First-principles data

- UO2(IO3)2 (uranyl iodate) (P2_1/c), (001) slab, top layer O, then I, half a plane of O and O: r2SCAN energy of filled surface states above the top of the valence band 0.24 eV, scalar surface stress ½ Tr f (positive if tensile) -0.1 N/m
- Na2BaMg(PO4)2 (P-3), (10-10) surface, ending in O over NaPO: r2SCAN energy of filled surface states above the top of the valence band 0.95 eV, unoccupied surface-state depth (E_c − E_ss) 1.04 eV, scalar surface stress ½ Tr f (positive if tensile) 0.7 N/m
- (10-10)-oriented Ge3(PO4)F3 surface (R3), top layer Ge (out of Ge2O), then F (out of GeF), O, half a plane of F and PO and, on the other side, top layer half a plane of F, then Ge (out of GeF), GeO (out of Ge2O) and O: r2SCAN energy of filled surface states above the top of the valence band 0.36 eV, average isotropic surface stress (positive = tensile) -0.3 N/m
- (110)-oriented double perovskite Ba2CoMoO6 surface, top layer 2 O, then Ba2CoMoO2: r²SCAN+U energy of filled surface states above the top of the valence band 0.25 eV, scalar surface stress ½ Tr f (positive if tensile) 0.5 N/m
- (30-1)-oriented LaY3Se6 surface (P2_1/m), top layer Se, then 2 Se: r²SCAN+rVV10 energy of filled surface states above the top of the valence band 0.37 eV, unoccupied surface-state depth (E_c − E_ss) 0.22 eV, scalar surface stress ½ Tr f (positive if tensile) 1.1 N/m
- (100)-oriented beta-SrGe(PO4)2 surface, top layer O, then O and P: r2SCAN energy of filled surface states above the top of the valence band 1.34 eV, unoccupied surface-state depth (E_c − E_ss) 0.74 eV, scalar surface stress ½ Tr f (positive if tensile) 1.3 N/m